Crystal & Symmetry & Method & Result \\
\hline
ThHfN$_2$Te & I$\bar{4}$m2 & DFT (r2SCAN) & cell volume (Z = 4) 413.0 Å³ \\
Sc6Nb12C17 & P-31m & DFT (r2SCAN) & cell volume (Z = 1) 419.7 Å³ \\
Pb2SSe & Pmm2 & SevenNet-0 (machine-learned potential) & cell volume (4 atoms) 114.7 Å³; volume per atom 28.68 Å³ \\
CaTa$_3$H$_6$ & P$\bar{4}$m2 & DFT (r2SCAN) & cell volume 98.20 Å³; number of atoms in the cell 10; volume per atom 9.820 Å³ \\
Rb$_4$Cu$_5$O$_{10}$ & Fmmm & DFT (r2SCAN) & cell volume 1301 Å³; number of atoms in the cell 76 \\
WRu$_2$Si & P4/mmm & DFT (r2SCAN) & cell volume (4 atoms) 53.83 Å³ \\
UPSe & P4/nmm & r2SCAN+rVV10 & cell volume (6 atoms) 128.6 Å³; volume per atom 21.44 Å³ \\
Sr$_4$Cd$_3$Ga & Pmm2 & HISS & cell volume 279.4 Å³; number of atoms in the cell 8 \\
NiSe$_2$Br & C2/m & r2SCAN+rVV10 & cell volume (Z = 4) 359.5 Å³; volume per atom 22.47 Å³ \\
Pb5HgSe3Te3 & P3m1 & GFN1-xTB (tight binding) & cell volume 329.3 Å³; number of atoms in the cell 12 \\
Pb$_2$STe & P2/m & DFT-PBEsol & cell volume 118.9 Å³; number of formula units Z 1 \\
MgCu$_2$In$_2$S$_5$ & Cm & r2SCAN+D3(BJ) & cell volume (Z = 2) 423.7 Å³ \\
TaCo$_3$ & R$\bar{3}$m & BEEF-vdW & cell volume (hexagonal axes) 434.6 Å³; number of atoms in the cell 36 \\
RhPdO2 & R-3m & PET-OMat-S (machine-learned potential) & cell volume (hexagonal axes) 147.7 Å³; number of atoms in the cell 12 \\
Y$_5$N$_4$ & R$\bar{3}$m & DFT (r2SCAN) & cell volume (hexagonal axes) 1349 Å³; number of atoms in the cell 81 \\
LaAgOSe & P4/nmm & DFT-PBEsol & cell volume (Z = 2) 153.2 Å³ \\